Simulation summary

[HSE06] Tl3BeF5 in I4/mcm, #140: computed smallest direct band-gap energy Eg,dir = 4.78 eV, computed energy gap including spin-orbit interaction = 4.33 eV, computed lowest direct bandgap including spin-orbit interaction = 4.55 eV
[r2SCAN+rVV10 shifted to the HSE06 gap] K2CaZnP2 in Ibam, #72: static refractive index n(0) = 2.54, electronic contribution to the dielectric constant = 6.46, RI at 589 nm = 2.93, double refraction at long wavelengths = 0.173, birefringence Δn at 589 nm = 0.235, photon energy hν at the 1 per micron onset of direct absorption = 2.37 eV
[r2SCAN] YHgTl in P-3m1: resistivity–mean free path product along the worst axis = 75.6 ×10⁻¹⁶ Ω m²
[r2SCAN] ordered BeS0.5Se0.5 in P-4m2, #115, biaxially strained by +1% in the (100) plane: strain energy = 1.883 meV atom⁻¹, ⟨σ∥⟩ (tension positive) = 1.977 GPa
[PBEsol] ZnSiN2 in P3m1, -0.75% uniaxial strain along [11-20]: lowest optical phonon frequency at Γ (imaginary shown as negative) = 161.3 cm⁻¹
[r2SCAN+rVV10] C10H12N2OS2 in P-1, #2: occupation n_2p per N atom = 3.2, occupied N 2p band center relative to the valence band maximum = -5.62 eV, occupation n_3p per S atom = 4.0, occupied S 3p band center relative to the valence band maximum = -2.38 eV
[PET-MAD-S 1.6 (machine-learned potential)] Y2AgF8 in C2/m, #12 (remark: without LO-TO splitting): highest Γ-point phonon frequency = 485 cm⁻¹
[r2SCAN with HSE06 band edges] Hf3ZrO8 in P-1, interstitial O: no. of unpaired e⁻ (charge +2) = 0.00, no. of unpaired e⁻ (charge +1) = 1, no. of unpaired e⁻ (charge 0) = 0.00, no. of unpaired e⁻ (charge -2) = 0.00